GaBPAs [R3m]
functional: M06-SX
theoretical minimum direct band gap: 1.151 eV

CsHg2MnBr8 [P-1]
functional: r2SCAN+U+rVV10
highest zero-field quadrupole resonance frequency of the Mn nuclei: 1.10 MHz

cristobalite-like germanium diselenide [I-42d], p-type carriers
functional: HSE06+SOC
Seebeck coefficient at 600 K and a carrier concentration of 1e+18 cm⁻³: 607 uV/K
Seebeck coefficient at 600 K and a carrier concentration of 1e+19 cm⁻³: 412 uV/K
Seebeck coefficient at 600 K and a carrier concentration of 1e+20 cm⁻³: 242 uV/K
Seebeck coefficient at 600 K and a carrier concentration of 1e+21 cm⁻³: 132 uV/K

TlLuTe<sub>2</sub> [R-3m]
functional: r2SCAN+SOC
remark: The undoped crystal's own electrons and holes change the coefficient by 10 μV/K or more up to 10¹⁸ per cm³ at 900 K, and the second set's often at heavier doping and lower temperature too. Those values hang on the gap, and on giving electrons and holes the same relaxation time. r2SCAN usually makes a gap too narrow. HSE06 gives these bands a gap of 0.79 eV
intrinsic electrical conductivity in the a direction divided by the relaxation time at 600 K: 0.018 ×10¹⁸ per Ω m s
intrinsic electrical conductivity in the a direction divided by the relaxation time at 900 K: 0.23 ×10¹⁸ per Ω m s
intrinsic c-axis conductivity per unit relaxation time (σ<sub>c</sub>/τ) at T = 600 K: 0.019 ×10¹⁸ per Ω m s
intrinsic c-axis conductivity per unit relaxation time (σ<sub>c</sub>/τ) at T = 900 K: 0.24 ×10¹⁸ per Ω m s

Y<sub>3</sub>Pd<sub>12</sub>Bi [P4/mmm]
functional: DFT (r2SCAN)
theoretical VBM–CBM gap: 0.0 eV

Pu(OH)<sub>2</sub>Cl [P2<sub>1</sub>/m]
functional: r2SCAN+U
chlorine electric field gradient (V<sub>zz</sub>): 2.32 ×10²¹ V/m²
EFG asymmetry (Cl): 0.77
absolute value of the nuclear quadrupole coupling constant of chlorine: 4.59 MHz
highest zero-field quadrupole resonance frequency of the Cl nuclei: 2.51 MHz

Y<sub>2</sub>AuAg [Amm2]
functional: DFT (r2SCAN)
formation energy per atom: -0.6 eV per atom

La<sub>2</sub>MnNi<sub>2</sub> [Immm]
functional: DFT (r2SCAN)
maximum spin moment within an atomic sphere: 3.80 μ_B

Ca3PtZn3 [C2/m]
functional: DFT (r2SCAN)
400–700 nm absorption cross section per volume of a sphere in water in the small-particle limit: 31 μm²/μm³
700–1350 nm absorption cross section per volume of a sphere in water in the small-particle limit: 5.6 μm²/μm³

Pt<sub>3</sub>Ir/a-HfSiO<sub>4</sub> gate stack
functional: r2SCAN with HSE06 band edges
remark: a learned potential made the glass; doubtful
p-type Schottky barrier height: 3.418 eV

TiPt<sub>2</sub>(015) surface [Immm]
functional: DFT (r2SCAN)
surface formation energy: 2.1 J m-2

Ba<sub>2</sub>NiSn<sub>6</sub> [P-3m1]
functional: DFT (r2SCAN)
Bader partial charge averaged over Ba sites: 1.24 e
Bader partial charge averaged over Ni sites: -0.54 e
Bader partial charge averaged over Sn sites: -0.32 e

Ti<sub>9</sub>GaAl<sub>2</sub> [P4/mmm]
functional: DFT (r2SCAN)
plasma energy ħω_p: 2.71 eV
root-mean-square Fermi velocity: 2.27 ×10⁵ m/s
ħω_p,min: 2.56 eV
maximum plasma energy ħω_p: 2.79 eV

SrPt<sub>2</sub>In<sub>3</sub> [Cmcm]
functional: DFT (r2SCAN)
strontium electric field gradient (V<sub>zz</sub>): -7.16 ×10²¹ V/m²
EFG asymmetry (Sr): 0.45
absolute value of the nuclear quadrupole coupling constant of strontium: 52.8 MHz
highest zero-field quadrupole resonance frequency of the Sr nuclei: 8.65 MHz

BaAgBiSe<sub>3</sub> [P2<sub>1</sub>/m]
functional: r2SCAN+rVV10
rms atomic displacement of silver per Cartesian direction at 298 K: 0.147 Å
rms atomic displacement of barium per Cartesian direction at 298 K: 0.114 Å
rms atomic displacement of bismuth per Cartesian direction at 298 K: 0.115 Å
rms atomic displacement of selenium per Cartesian direction at 298 K: 0.111 Å

Cu3ZrTeI5 [P31]
functional: hybrid DFT (HSE06)
theoretical min. direct gap: 1.84 eV
theoretical E<sub>g</sub>^SOC: 1.64 eV

Bi<sub>2</sub>InO<sub>4</sub>F [C2/m]
functional: DFT (r2SCAN)
median energy of optical transitions: 6.764 eV

VRuIrPt [Pmmm]
functional: DFT (r2SCAN)
number of 5d electrons per platinum atom in filled states: 8.7
DOS-weighted average of E − E<sub>F</sub> over occupied Pt 5d states: -4.62 eV

TiIrPtZn [F-43m]
functional: DFT (r2SCAN)
bare intraband plasma frequency ħω_p: 4.70 eV
energy of the lowest plasmon mode: 12.95 eV
total solar absorptance of an opaque surface: 46 %
T<sub>vis</sub> of a 10 nm film: 26 %
avg. Im ε<sub>inter</sub> for λ from 800 to 2500 nm: 28

Tl<sub>2</sub>Cu<sub>2</sub>ThSe<sub>4</sub> [C2/m]
functional: r2SCAN+rVV10
Bader partial charge averaged over Tl sites: 0.57 e
Bader partial charge averaged over Cu sites: 0.34 e
Bader partial charge averaged over Th sites: 2.17 e
Bader partial charge averaged over Se sites: -1.00 e

Eu3Au2 [R-3]
functional: DFT (r2SCAN)
number of 5d electrons per europium atom in filled states: 1.5
DOS-weighted average of E − E<sub>F</sub> over occupied Eu 5d states: -2.32 eV
number of 4f electrons per europium atom in filled states: 6.9
DOS-weighted average of E − E<sub>F</sub> over occupied Eu 4f states: -0.53 eV
number of 5d electrons per gold atom in filled states: 9.6
DOS-weighted average of E − E<sub>F</sub> over occupied Au 5d states: -4.95 eV

Co3Cr3Te2O16 [Cm]
functional: r2SCAN+U shifted to the HSE06 gap
refractive index in the long-wavelength limit: 2.47
clamped-ion dielectric permittivity ε(∞): 6.11
index of refraction at 589 nm: 2.50

MnGe3I8 [R-3m]
functional: r2SCAN+U+rVV10
magnetic moment: 0.0 Bohr magnetons per atom

Ag<sub>3</sub>AsSe<sub>4</sub>(010) surface [Pmn2<sub>1</sub>]
functional: r2SCAN+rVV10
surface IP: 5.3 eV

Li<sub>2</sub>Fe<sub>2</sub>Br<sub>7</sub> [Pc]
functional: r2SCAN+U+rVV10
number of 3d electrons per iron atom in filled states: 6.1
centroid of the occupied Fe 3d PDOS (E<sub>VBM</sub> = 0): -4.99 eV
number of 4p electrons per bromine atom in filled states: 5.6
centroid of the occupied Br 4p PDOS (E<sub>VBM</sub> = 0): -2.33 eV

NiAs-type MnSe [P63/mmc]
functional: DFT (r2SCAN)
u<sub>rms</sub>,∥c(Mn, 298 K): 0.103 Å
rms vibrational amplitude of manganese in a direction perpendicular to c at 298 K: 0.116 Å
u<sub>rms</sub>,∥c(Se, 298 K): 0.092 Å
rms vibrational amplitude of selenium in a direction perpendicular to c at 298 K: 0.087 Å

Ru<sub>2</sub>Pt<sub>3</sub>Ag [P4/mmm], constrained to the Ru<sub>2</sub>Ni<sub>3</sub>Ag lattice
functional: DFT (r2SCAN)
softest optical mode frequency at q = 0 (negative if unstable): 98.06 cm^-1

LiNbO3-type PbZnO<sub>3</sub>
functional: DFT (r2SCAN)
average second-order on-site IFC of Pb atoms: 303 N/m
average second-order on-site IFC of Zn atoms: 130 N/m
average second-order on-site IFC of O atoms: 161 N/m

BaCu<sub>9</sub>Si<sub>4</sub> [I4/mcm]
functional: DFT (r2SCAN)
volumetric mass density: 7.05 g/cm^3
E<sub>hull</sub> (compound itself excluded from the hull): -49 meV per atom
atomization energy per atom: 4.20 eV per atom
density of states at the Fermi level: 0.16 per eV per atom

Zr<sub>6</sub>MnSi<sub>2</sub> [P-62m]
functional: DFT (r2SCAN)
average QTAIM atomic volume of Zr: 17.3 Å3
average QTAIM atomic volume of Mn: 22.6 Å3
average QTAIM atomic volume of Si: 25.8 Å3

KN<sub>3</sub>O<sub>4</sub> (potassium dinitramide) [P2<sub>1</sub>/c]
functional: DFT (r2SCAN)
second-order elastic constant C<sub>11</sub>: 36.3 GPa
second-order elastic constant C<sub>12</sub>: 15.6 GPa
second-order elastic constant C<sub>13</sub>: 12.1 GPa
second-order elastic constant C<sub>22</sub>: 24.4 GPa
second-order elastic constant C<sub>23</sub>: 8.9 GPa
second-order elastic constant C<sub>33</sub>: 38.5 GPa

Co2NiPt8 [C2/m]
functional: DFT (r2SCAN)
absolute value of the nuclear quadrupole coupling constant of nickel: 16.0 MHz
highest zero-field quadrupole resonance frequency of the Ni nuclei: 8.80 MHz